Calculated properties

Formula	Symmetry	System	Functional	Remark	Result
L12 LaTl3	Pm-3m	-	DFT (PBE)	doubtful	mean Fermi velocity 5.934 10⁵ m/s
NiCuAl2 intermetallic	#160	-	DFT-LDA	doubtful	mean Fermi velocity 5.228 10⁵ m/s
RuPtAgTa	F-43m	-	r2SCAN meta-GGA	-	mean Fermi velocity 4.909 10⁵ m/s; shear modulus (Hill average) 47.17 GPa; Young's modulus (Hill average) 132.8 GPa; elastic constant C11 249.4 GPa; elastic constant C12 233.8 GPa; elastic constant C44 122.3 GPa
epsilon-TiH2	-	6 GPa	AM05	doubtful	mean Fermi velocity 2.666 10⁵ m/s
D022 VAl3	-	6 GPa	DFT (PBE)	-	mean Fermi velocity 2.197 10⁵ m/s
CaSn	Cmcm	-	DFT (PBE)	doubtful	mean Fermi velocity 4.094 10⁵ m/s
IrSn2 intermetallic	#225	-	DFT (PBEsol)	doubtful	mean Fermi velocity 7.581 10⁵ m/s
Ir3Pb	Pm-3m	-	MS2	doubtful	mean Fermi velocity 2.258 10⁵ m/s
hcp Zn	P63/mmc	at 12 GPa	r2SCAN meta-GGA	doubtful	mean Fermi velocity 15.03 10⁵ m/s
LaIn3 intermetallic	#221	-	DFT (PBEsol)	doubtful	mean Fermi velocity 6.820 10⁵ m/s
Lu	#194	2 GPa	r2SCAN meta-GGA	doubtful	mean Fermi velocity 3.196 10⁵ m/s
Ba	#229	-	DFT-LDA	doubtful	mean Fermi velocity 3.792 10⁵ m/s